Computed values

non-crystalline Ba$_{0.36}$Al$_{0.35}$Hf$_{0.29}$O$_{1.47}$ by r²SCAN+rVV10 (remark: a learned potential made the glass; this method failed its lab check; its conductivities tend to be low) => Allen-Feldman thermal conductivity at 300 K 0.540 W/(m K), thermal diffusivity at 300 K 0.272 mm²/s
MnBeZn$_2$O$_4$ (space group I-42m, No. 121), uniaxial [110] strain of -2.4% by DFT (r2SCAN) => lowest optical phonon at the zone centre (negative if imaginary) 139.1 cm⁻¹
CeFeBr6 (space group P-31m) by r²SCAN+U+rVV10 => magnetic moment 0.0 μB/atom
Bi$_6$WO$_{12}$ (space group R-3, No. 148) by DFT (r2SCAN) => volume 16 Å³/atom
Ba$_4$Lu$_3$HO$_7$I$_2$ (space group P2$_1$, No. 4) by DFT (r2SCAN) => energy above competing phases 40 meV/atom
WFeB (space group Pnma, No. 62) by DFT (r2SCAN) => shear modulus 177 GPa, Young's modulus 440 GPa, Poisson ratio 0.24, density 13.3 g/cm³, hydrostatic bulk modulus 284 GPa, universal anisotropy index 0.43
Ba$_2$Zn$_2$Ga$_2$Cr$_7$Sn$_2$O$_{22}$ (space group P-3m1, No. 164) by r²SCAN+U => rms displacement at 298 K (Cr, c) 0.060 Å, rms displacement at 298 K (Cr, perpendicular to c) 0.054 Å, rms displacement at 298 K (Sn, c) 0.058 Å, rms displacement at 298 K (Sn, perpendicular to c) 0.054 Å, rms displacement at 298 K (O, c) 0.075 Å, rms displacement at 298 K (O, perpendicular to c) 0.073 Å
Ba$_2$CoB$_6$O$_{12}$ (space group R-3, No. 148), Ba–Co exchange defect, charge: 0 by r²SCAN+U => energy to exchange two nearby atoms 3.22 eV